DFT results

[HISS] Mg2BeHg3Se3Te3 (space group Cm): atomic volume = 28.6 Å3/atom